DFT results

Cu3Pd12Rh (P4/mmm, no. 123) was studied in r2SCAN + spin-orbit coupling, where its anisotropy constant K equals -0.18 MJ/m³, its magnetocrystalline anisotropy energy equals -0.25 meV per magnetic atom and its spin contribution to the magnetization equals 0.19 T. RuMn3Ca4Si4 (P-4m2, no. 115) was studied in r2SCAN + spin-orbit coupling, where its anisotropy constant K equals 0.44 MJ/m³, its magnetocrystalline anisotropy energy equals 0.22 meV per magnetic atom and its spin contribution to the magnetization equals 0.12 T. GaInCo2 (P4/mmm, no. 123) was studied in r2SCAN + spin-orbit coupling, where its anisotropy constant K equals 0.57 MJ/m³ and its magnetocrystalline anisotropy energy equals 0.096 meV per magnetic atom. Rh2MnCa2 (C2/c, no. 15) was studied in r2SCAN + spin-orbit coupling, where its anisotropy constant K equals 0.34 MJ/m³ and its magnetocrystalline anisotropy energy equals 0.22 meV per magnetic atom. Within r2SCAN + spin-orbit coupling, Al3VNb12 (Pmmm, no. 47) is found to have an anisotropy constant K of 0.017 MJ/m³. Within r2SCAN + spin-orbit coupling, HfMn2Ge4O12 (P4/nbm, no. 125) is found to have an anisotropy constant K of 0.075 MJ/m³ and a magnetocrystalline anisotropy energy of 0.053 meV per magnetic atom. Within r2SCAN + spin-orbit coupling, MnFr2Cl5 (I4mm, no. 107) is found to have an anisotropy constant K of 0.16 MJ/m³, a magnetocrystalline anisotropy energy of 0.27 meV per magnetic atom and a spin contribution to the magnetization of 0.17 T. Fe4TaB2 (Cmmm, no. 65) was studied in r2SCAN + spin-orbit coupling, where its anisotropy constant K equals 0.39 MJ/m³, its magnetocrystalline anisotropy energy equals 0.045 meV per magnetic atom, its μ₀H_K equals 0.67 T, its magnetic hardness parameter equals 0.47, its theoretical maximum energy product equals 433 kJ/m³ and its spin contribution to the magnetization equals 1.48 T. MnMg2O4 (Cmmm, no. 65) was studied in r2SCAN + spin-orbit coupling, where its anisotropy constant K equals 0.12 MJ/m³ and its magnetocrystalline anisotropy energy equals 0.053 meV per magnetic atom. Within r2SCAN + spin-orbit coupling, Na2Cr2SbS6 (C2/m) is found to have an anisotropy constant K of 0.0068 MJ/m³, a magnetocrystalline anisotropy energy of 0.0048 meV per magnetic atom and a spin contribution to the magnetization of 0.26 T. Within r2SCAN + spin-orbit coupling, NiPd12Cu3 (P4/mmm) is found to have an anisotropy constant K of 0.037 MJ/m³, a magnetocrystalline anisotropy energy of 0.052 meV per magnetic atom and a spin contribution to the magnetization of 0.12 T. PdIrNi2 (Pmmm, no. 47) was studied in r2SCAN + spin-orbit coupling, where its anisotropy constant K equals 4.58 MJ/m³ and its magnetocrystalline anisotropy energy equals 0.72 meV per magnetic atom. Within r2SCAN + spin-orbit coupling, Mn3FeN3 (P63/mmc) is found to have an anisotropy constant K of -2.76 MJ/m³ and a magnetocrystalline anisotropy energy of -0.35 meV per magnetic atom. Within r2SCAN + spin-orbit coupling, AlCo6Fe5 (Immm, no. 71) is found to have an anisotropy constant K of 0.17 MJ/m³, a magnetocrystalline anisotropy energy of 0.013 meV per magnetic atom, a μ₀H_K of 0.20 T, a magnetic hardness parameter of 0.22, a theoretical maximum energy product of 307 kJ/m³ and a spin contribution to the magnetization of 2.10 T. Within r2SCAN + spin-orbit coupling, Au2Co3Ta2 (R-3m, no. 166) is found to have an anisotropy constant K of 4.42 MJ/m³, a magnetocrystalline anisotropy energy of 0.97 meV per magnetic atom and a spin contribution to the magnetization of 0.20 T. Within r2SCAN + spin-orbit coupling, Sr2MnO6H6 (P2_1/c, no. 14) is found to have an anisotropy constant K of 0.0088 MJ/m³ and a magnetocrystalline anisotropy energy of 0.0081 meV per magnetic atom. Within r2SCAN + spin-orbit coupling, MnRaO3 (P6_3/mmc, no. 194) is found to have an anisotropy constant K of -0.26 MJ/m³ and a magnetocrystalline anisotropy energy of -0.12 meV per magnetic atom. Within r2SCAN + spin-orbit coupling, RuAlLi4O6 (C2, no. 5) is found to have an anisotropy constant K of 0.95 MJ/m³ and a magnetocrystalline anisotropy energy of 0.61 meV per magnetic atom. FePd5Au6 (Immm) was studied in r2SCAN + spin-orbit coupling, where its anisotropy constant K equals 0.29 MJ/m³, its magnetocrystalline anisotropy energy equals 0.35 meV per magnetic atom, its μ₀H_K equals 3.0 T, its magnetic hardness parameter equals 2.44, its theoretical maximum energy product equals 12 kJ/m³ and its spin contribution to the magnetization equals 0.25 T. SnRuCoHf (F-43m, no. 216) was studied in r2SCAN + spin-orbit coupling, where its anisotropy constant K equals -0.63 MJ/m³ and its magnetocrystalline anisotropy energy equals -0.25 meV per magnetic atom. Mn4ZnMgS8 (I-4m2, no. 119) was studied in r2SCAN + spin-orbit coupling, where its anisotropy constant K equals -0.70 MJ/m³ and its magnetocrystalline anisotropy energy equals -0.29 meV per magnetic atom. Fe5MnTa6 (Immm, no. 71) was studied in r2SCAN + spin-orbit coupling, where its anisotropy constant K equals 0.63 MJ/m³, its magnetocrystalline anisotropy energy equals 0.13 meV per magnetic atom, its μ₀H_K equals 4.7 T, its magnetic hardness parameter equals 2.66, its theoretical maximum energy product equals 22 kJ/m³ and its spin contribution to the magnetization equals 0.33 T. Within r2SCAN + spin-orbit coupling, Zr2FeGe (P21/m) is found to have an anisotropy constant K of 0.78 MJ/m³ and a magnetocrystalline anisotropy energy of 0.36 meV per magnetic atom.